| crystal | space group | method | DOS at EF with SOC [per eV per atom] |
|---|---|---|---|
| ordered CaAu2Sn0.5Ge1.5 | P-4m2 | r2SCAN | 0.34 |
| BiBa4Te3 | Pm-3m | r2SCAN+rVV10 | 0.38 |
| Sc4C2SbS | P-6m2 | r2SCAN | 0.16 |
| Au2Sr6O | P2_1/c | r2SCAN | 0.62 |